{"formula": "tetragonal AlAuZr₂", "sg": "P4/mmm, #123", "xc": "DFT-r2SCAN", "L*": 78, "a*": 1, "CIE b*": 6, "CIELAB chroma C*": 6}
{"formula": "tetragonal Ga₈La₂Rh", "sg": "P4/mmm, #123", "xc": "DFT-r2SCAN", "L*": 85, "a*": -2, "CIE b*": 2, "CIELAB chroma C*": 3}
{"formula": "orthorhombic Au₃Ca₈Pd₂", "sg": "Cmmm, #65", "xc": "DFT-r2SCAN", "L*": 85, "a*": 0.00, "CIE b*": 10, "CIELAB chroma C*": 10}
{"formula": "rhombohedral La₃MgPt₈", "sg": "R3m, #160", "xc": "DFT-r2SCAN", "L*": 78, "a*": -2, "CIE b*": 1, "CIELAB chroma C*": 2}
{"formula": "orthorhombic CaGe₂Rh", "sg": "Cmcm, #63", "xc": "DFT-r2SCAN", "L*": 70, "a*": 3, "CIE b*": 1, "CIELAB chroma C*": 3}
{"formula": "orthorhombic Ca₂PPd₂Pt₆", "sg": "Amm2, #38", "xc": "DFT-r2SCAN", "L*": 82, "a*": 0.00, "CIE b*": 5, "CIELAB chroma C*": 5}
{"formula": "CaAg4Si2", "sg": "Cmmm", "xc": "DFT-r2SCAN", "L*": 78, "a*": 1, "CIE b*": 4, "CIELAB chroma C*": 4}
{"formula": "Ag5Ga2Sn2", "sg": "P-1", "xc": "DFT-r2SCAN", "L*": 88, "a*": 0.00, "CIE b*": 1, "CIELAB chroma C*": 1}
{"formula": "monoclinic Al₂Cu₂Ni₃", "sg": "C2/m, #12", "xc": "DFT-r2SCAN", "L*": 82, "a*": 1, "CIE b*": 8, "CIELAB chroma C*": 8}
{"formula": "hexagonal AgMg₆Sn", "sg": "P6̄m2, #187", "xc": "DFT-r2SCAN", "L*": 92, "a*": -2, "CIE b*": 1, "CIELAB chroma C*": 2}
{"formula": "monoclinic CuGePd₅", "sg": "C2/c, #15", "xc": "DFT-r2SCAN", "L*": 83, "a*": 0.00, "CIE b*": 4, "CIELAB chroma C*": 4}
{"formula": "trigonal CaS₃Y₂", "sg": "P3̄m1, #164", "xc": "DFT-r2SCAN", "L*": 81, "a*": -1, "CIE b*": 51, "CIELAB chroma C*": 51}